DFT results

1. tetragonal Ta8Ru [I4/mmm, #139]: r2SCAN+rVV10 cell volume 311.2 Å³, number of atoms in the cell 18
2. rhombohedral Mg2GdPt9 [R-3m, #166]: MS-B86bl unit cell volume (hexagonal axes, 36 atoms) 623.9 Å³
3. spinel Mg2GeO4: r²SCAN unit cell volume 561.1 Å³, number of formula units Z 8, volume per atom 10.02 Å³
4. orthorhombic SrBiS3 [P212121, #19]: r2SCAN+rVV10 unit cell volume 2000 Å³, number of atoms in the cell 80
5. tetragonal Ni2Cu2Al3 [I4mm, #107]: HSE06 unit cell volume (14 atoms) 171.3 Å³, volume per atom 12.23 Å³
6. C1b MnPtSn: PBE conventional cell volume (12 atoms) 240.2 Å³, volume per atom 20.02 Å³
7. monoclinic KWO3(OH)·H2O [P21, #4]: r2SCAN+rVV10 unit cell volume 216.6 Å³, number of atoms in the cell 20, volume per atom 10.83 Å³
8. GaAl3As4 [Amm2]: PET-MAD-S 1.6 (machine-learned potential) cell volume 366.5 Å³, number of atoms in the cell 16, volume per atom 22.90 Å³
9. rhombohedral BiAlS3 [R3c, #161]: PET-OMat-S (machine-learned potential) unit cell volume (hexagonal axes) 654.8 Å³, number of formula units Z 6
10. cubic La2MgPb [Fm-3m, #225]: r²SCAN cell volume (16 atoms) 504.0 Å³
11. trigonal Hg3STe2 [P3m1, #156]: Stillinger-Weber (force field) conventional cell volume 366.2 Å³, number of atoms in the cell 12
12. SrCa3O4 [Pm-3m]: r2SCANh volume of the unit cell 117.3 Å³, number of formula units Z 1